DFT results

| Formula | Symmetry | System | Theory | Electronic permittivity with the gap widened to HSE06's | Static permittivity with the gap widened to HSE06's |
|---|---|---|---|---|---|
| InAl₃Sb₄ | P3m1 | carriers: holes | PBEsol, with the gap widened to HSE06's | 11.5 | 12.9 |
| Ba2Sc2O5 | Pbam | - | PBEsol, with the gap widened to HSE06's | 3.9 | 20.3 |
| ilmenite NaNbO₃ | - | - | PBEsol, with the gap widened to HSE06's | 3.6 | 14.8 |
| CsSrBr₃ | Pnma | carriers: electrons | PBEsol, with the gap widened to HSE06's | 2.6 | 9.3 |